Computed values

r2SCAN predicts that the (001) facet of CaLaCuAl<sub>7</sub> intermetallic (#99) (half a layer of Ca termination above Al) has a workfunction of 3.30 eV. r2SCAN predicts that KMoO<sub>6</sub>As (#62) has an isochoric specific heat capacity (298 K) of 0.541 kJ/(kg K). r2SCAN gives Hf4Fe2Ga5 (P2/m) an average volume of hafnium atoms by Bader partitioning of 14.8 Å3, an average volume of iron atoms by Bader partitioning of 15.5 Å3 and an average volume of gallium atoms by Bader partitioning of 19.5 Å3. the study of a defect in HSE06 (on r2SCAN's structures) gives the Mg<sub>Li</sub> defect in Li<sub>2</sub>WO<sub>4</sub> (lithium tungsten oxide) (#227) an impurity donor depth below the bottom of the conduction band with the HSE06 hybrid functional of 0.81 eV and a deepest defect level from the nearest band edge (HSE06) of 0.81 eV. r2SCAN gives CsKH4 (P1) a m*<sub>h</sub> (23° off [101]) of 1.2 m₀, a m*<sub>h</sub> (15° off [10−1]) of 1.9 m₀ and a hole effective mass m<sub>h</sub>* at 11° from the b* axis of 11 m₀. r2SCAN+rVV10 gives ThIn2Hg2I6 (C2/m) an In-site V<sub>zz</sub> of 4.17 ×10²¹ V/m², a (V<sub>xx</sub> − V<sub>yy</sub>)/V<sub>zz</sub> at the In site of 0.84, a magnitude of C<sub>Q</sub>(In) of 77.8 MHz, a highest-frequency In NQR line of 12.2 MHz, a Th-site V<sub>zz</sub> of -5.25 ×10²¹ V/m² and a (V<sub>xx</sub> − V<sub>yy</sub>)/V<sub>zz</sub> at the Th site of 0.67. r2SCAN+rVV10 gives CsBePaSe<sub>4</sub> (cesium beryllium protactinium selenide) (#11) an atomic volume of 27.7 A^3/atom. HSE06 predicts that HgZnSeTe (R3m) has a ΔH<sub>f</sub> of -0.48 eV per atom. r2SCAN+SOC predicts that Au<sub>2</sub>SnSb (gold tin antimonide) (#160) has a calculated band gap of 0.00 eV. r2SCAN predicts that Cs<sub>3</sub>Cd<sub>2</sub>F<sub>7</sub> (cesium cadmium fluoride) (#139) has a bulk modulus B of 46 GPa. r2SCAN gives LaAu2GaGe (P4/nmm) a La 5d contribution to N(E<sub>F</sub>) in states per eV per La atom of 0.58, a La 4f contribution to N(E<sub>F</sub>) in states per eV per La atom of 0.10, an Au 5d contribution to N(E<sub>F</sub>) in states per eV per Au atom of 0.089, a Ga 4s contribution to N(E<sub>F</sub>) in states per eV per Ga atom of 0.050, a Ga 4p contribution to N(E<sub>F</sub>) in states per eV per Ga atom of 0.27 and a Ge 4s contribution to N(E<sub>F</sub>) in states per eV per Ge atom of 0.036. r2SCAN+rVV10 with dielectric-dependent hybrid r2SCAN band edges gives cubic ZnTe(110) on tetragonal CuGaTe<sub>2</sub>(110) (remark: this method missed its lab check) a conduction band offset of the film with respect to the substrate of 0.55 eV. r2SCAN+rVV10 with HSE06 band edges predicts that the Va<sub>Cd</sub> defect in Cd<sub>4</sub>Te<sub>2</sub>SeS (#121) (in the growth regime where the defect forms most readily) (remark: further charges may be stable) has a defect formation energy at the valence band maximum (q = +3) of 1.91 eV, a defect formation energy at the valence band maximum (q = +2) of 1.50 eV, a defect formation energy at the valence band maximum (q = +1) of 2.26 eV, a defect formation energy at the valence band maximum (q = 0) of 1.74 eV, a defect formation energy at the valence band maximum (q = -1) of 2.49 eV and a defect formation energy at the valence band maximum (q = -2) of 3.12 eV. r2SCAN predicts that Sc<sub>2</sub>TiCo<sub>2</sub> intermetallic (#71) has an elastic constant C<sub>11</sub> of 162 GPa, an elastic constant C<sub>12</sub> of 98.8 GPa, an elastic constant C<sub>13</sub> of 94.1 GPa, an elastic constant C<sub>22</sub> of 209 GPa, an elastic constant C<sub>23</sub> of 61.3 GPa and an elastic constant C<sub>33</sub> of 151 GPa. r2SCAN+rVV10 gives Ta<sub>0.52</sub>Ge<sub>0.26</sub>Ti<sub>0.22</sub>O<sub>x</sub> glass (remark: a learned potential made the glass) a 300 K min. thermal conductivity (Cahill-Pohl) of 0.82 W m-1 K-1, a high-temperature k<sub>min</sub> from the Cahill model of 0.88 W m-1 K-1, a longitudinal acoustic (LA) sound velocity v<sub>LA</sub> of 4.18 km/s and a shear wave speed of 2.40 km/s. r2SCAN predicts that TiIrZn intermetallic (#164) has an elastic constant C<sub>11</sub> of 330 GPa, an elastic constant C<sub>12</sub> of 145 GPa, an elastic constant C<sub>13</sub> of 110 GPa, an elastic constant C<sub>33</sub> of 350 GPa, an elastic constant C<sub>44</sub> of 43.1 GPa and an elastic constant C<sub>14</sub> of -39.5 GPa.